Simulation summary

crystal & symmetry & functional & 50 K vibrational entropy [J/(mol K)] & 100 K vibrational entropy [J/(mol K)] & 200 K vibrational entropy [J/(mol K)] & 298 K vibrational entropy [J/(mol K)] & 600 K vibrational entropy [J/(mol K)] & 1000 K vibrational entropy [J/(mol K)] \\
\hline
Ti₂Ru₃As₂ & R3m, no. 160 & DFT-r2SCAN & 9.1 & 49.0 & 133.0 & 194.6 & 311.5 & 399.0 \\
NaScSi2O6 & C2/c & DFT-r2SCAN & 6 & 31 & 95 & 154 & 291 & 408 \\